{"formula": "NiFe₂F₈", "sg": "Immm, no. 71", "xc": "DFT-PBE", "volume of the unit cell [Å³]": 277.4, "number of formula units Z": 2}
{"formula": "Mn₃FeIr₂", "sg": "I4₁md, no. 109", "xc": "DFT-r2SCAN", "volume of the unit cell [Å³]": 321.6, "number of atoms in the cell": 24}
{"formula": "SiP", "sg": "R3̄m, no. 166", "xc": "DFT (LDA)", "volume of the unit cell (hexagonal axes, Z = 6) [Å³]": 234.5}
{"formula": "Ti5O8", "sg": "P1", "xc": "r²SCAN+U", "volume of the unit cell (Z = 3) [Å³]": 425.5}
{"formula": "ZrPt₅Co₂", "sg": "I4/mmm, no. 139", "xc": "DFT-r2SCAN", "volume of the unit cell (Z = 2) [Å³]": 238.1}
{"formula": "Rb₂CdSnBr₆", "sg": "R3, no. 146", "xc": "DFT-PBEsol", "volume of the unit cell (hexagonal axes) [Å³]": 1027, "number of formula units Z": 3, "volume per atom [Å³]": 34.24}
{"formula": "Ti3Si3N8", "sg": "R-3m", "xc": "DFT-PBE", "volume of the unit cell (hexagonal axes) [Å³]": 411.1, "number of atoms in the cell": 42}
{"formula": "W₂CoNiSi₂", "sg": "R3̄m, no. 166", "xc": "DFT-HSE06", "volume of the unit cell (hexagonal axes) [Å³]": 259.5, "number of atoms in the cell": 18, "volume per atom [Å³]": 14.42}